DFT results

When Cr4F2O9Sr2 (C2/m) is calculated with PBE+U, the cell volume V is 404.6 Å³ and the number of atoms in the cell is 34.

When CoLi2N (P-3m1) is calculated with r2SCAN, the cell volume V is 43.16 Å³ and the number of atoms in the cell is 4.

When BiCa2Li2Sb (P-6m2) is calculated with PBEsol, the cell volume V is 147.4 Å³, the number of atoms in the cell is 6 and the volume per atom is 24.56 Å³.

When HfInPtRh (F-43m) is calculated with r2SCAN, the cell volume V is 276.0 Å³ and the number of atoms in the cell is 16.

We ran LDA on C2CrLa (Amm2) and found that its cell volume V is 110.3 Å³ and its number of formula units Z is 2.

We ran r2SCAN+rVV10 on MgO4SnZn (Imma) and found that its cell volume V (28 atoms) is 318.1 Å³ and its volume per atom is 11.36 Å³.

We ran PBE+D3 on 312 MAX phase C2GeTi3 and found that its cell volume V (12 atoms) is 143.5 Å³.

We ran r2SCAN on Rh2Zr (Pnma) and found that its cell volume V is 193.0 Å³, its number of atoms in the cell is 12 and its volume per atom is 16.08 Å³.

When Br6CrK2Na (P2_1/c) is calculated with r2SCAN+U+rVV10, the cell volume V (20 atoms) is 578.4 Å³ and the volume per atom is 28.92 Å³.

When N2NbZr (I4_1/amd) is calculated with LDA, the cell volume V is 175.3 Å³ and the number of formula units Z is 4.

When AlSiN2H (Pca21) is calculated with PBE, the cell volume V (Z = 4) is 252.0 Å³.

When CaIrNiP2 (I-4m2) is calculated with optB88-vdW, the cell volume V is 156.5 Å³ and the number of atoms in the cell is 10.